| formula | space group | method | net magnetisation [μB per formula unit] |
|---|---|---|---|
| K2Zn6O7 | Pnnm | r2SCAN | 0.00 |